Task: estimate the DFT-r2SCAN result for SiO2/HfO2 (amorphous, oxide dipole layer with Rb/Nb = 75/25) (remark: a learned potential made the glass).
Answer: added thickness 3.03 Å and energy per cation with respect to the bulk crystalline oxide -1.63 eV